Simulation summary

BN in F-43m, cubic
functional: GGA-PBEsol
unit cell volume: 46.94 Å³
number of atoms in the cell: 8
volume per atom: 5.867 Å³

PuCoC2 in Amm2, orthorhombic
functional: PET-OMat-S (machine-learned potential)
unit cell volume: 97.50 Å³
number of formula units Z: 2
volume per atom: 12.19 Å³

YCd3 in Pm-3m
functional: GGA-PBE
unit cell volume: 97.28 Å³
number of atoms in the cell: 4

Na2CuCl3 in I4/mmm, tetragonal
functional: r²SCAN
unit cell volume (12 atoms): 237.4 Å³

CaHfSe3 in P-1, triclinic
functional: HSE
unit cell volume (10 atoms): 275.4 Å³

Hf2Zr2VN5 in C2/m, monoclinic
functional: r²SCAN
unit cell volume: 228.5 Å³
number of atoms in the cell: 20

VRuCoPd in Pmmm, orthorhombic
functional: AM05
unit cell volume (4 atoms): 49.86 Å³
volume per atom: 12.46 Å³

D022 TaAl3
functional: RPBE
unit cell volume (8 atoms): 130.1 Å³

MgHg2ZnS4 in I-42m, tetragonal
functional: LDA
unit cell volume (16 atoms): 360.2 Å³
volume per atom: 22.51 Å³

OsRuRh8 in P2/m, monoclinic
functional: GGA-PBEsol
unit cell volume: 135.3 Å³
number of formula units Z: 1
volume per atom: 13.53 Å³

Pd3Si4 in R-3m, rhombohedral
functional: GGA-PBEsol
unit cell volume (hexagonal axes): 326.3 Å³
number of atoms in the cell: 21
volume per atom: 15.54 Å³

NaHf5Te10 in P-1, triclinic
functional: r²SCAN+rVV10
unit cell volume: 504.2 Å³
number of formula units Z: 1
volume per atom: 31.51 Å³

Rb3AuBr2 in I4/mmm, tetragonal
functional: PET-OMat-S (machine-learned potential)
unit cell volume (12 atoms): 527.5 Å³

LiNiSn in Pnma
functional: r²SCAN
unit cell volume: 202.2 Å³
number of atoms in the cell: 12
volume per atom: 16.85 Å³

TiInN2 in P4/mmm, tetragonal
functional: LDA
unit cell volume (Z = 1): 43.17 Å³
volume per atom: 10.79 Å³

SrAl2TeSe3 in C2, monoclinic
functional: HSEsol
unit cell volume: 386.7 Å³
number of atoms in the cell: 14
volume per atom: 27.62 Å³